First-principles data

- C2 Lu4 Sb1 Sn1 in P-6m2: PET-OMAD-S (machine-learned potential) unit cell volume (8 atoms) 157.0 Å³, volume per atom 19.62 Å³
- wurtzite indium monophosphide in P63mc: PBEsol+D3(BJ) unit cell volume 98.49 Å³, number of atoms in the cell 4
- Al5 As2 Bi1 P2 in R3m: PET-OMat-S (machine-learned potential) unit cell volume (hexagonal axes) 720.9 Å³, number of atoms in the cell 30
- hafnium zirconium iridium antimonide Hf3ZrIr4Sb4 in P-42m: r²SCAN unit cell volume 257.4 Å³, number of atoms in the cell 12, volume per atom 21.45 Å³
- Hf1 In1 P1 Se6 in P-1: r²SCAN+rVV10 unit cell volume (Z = 4) 965.9 Å³, volume per atom 26.83 Å³
- Au6 Ge5 In2 Sn3 Sr4 in Fmm2: HISS unit cell volume 1858 Å³, number of atoms in the cell 80, volume per atom 23.22 Å³
- lanthanum nickel selenide La2Ni2Se5 in P21/m: r²SCAN+rVV10 unit cell volume (18 atoms) 395.8 Å³
- cadmium indium bismuth sulfide CdIn4Bi4S in R3m: PBEsol unit cell volume (hexagonal axes) 1060 Å³, number of atoms in the cell 30, volume per atom 35.33 Å³
- Ti-Cr compound Ti2Cr in I4/mmm: TPSS unit cell volume (Z = 2) 88.43 Å³
- barium strontium zinc oxide BaSr2Zn3O6 in C2: rigid-ion Morse (force field) unit cell volume 381.2 Å³, number of atoms in the cell 24
- Th-Ir compound ThIr in Cmcm: r²SCAN unit cell volume (8 atoms) 187.6 Å³
- tantalum molybdenum rhenium selenide TaMoReSe6 in Cm: BEEF-vdW unit cell volume (18 atoms) 409.3 Å³
- Zr4InC2S in P-6m2: LDA unit cell volume (8 atoms) 129.5 Å³
- copper beryllium aluminum sulfide Cu2BeAl2S5 in C222: PBE unit cell volume (Z = 4) 714.4 Å³, volume per atom 17.86 Å³
- aluminum telluride Al2Te5 in I4/m: r²SCAN+rVV10 unit cell volume (14 atoms) 446.9 Å³, volume per atom 31.92 Å³
- indium gallium aluminum antimonide InGa5AlSb7 in R3m: PET-MAD-S 1.6 (machine-learned potential) unit cell volume (hexagonal axes, 42 atoms) 1253 Å³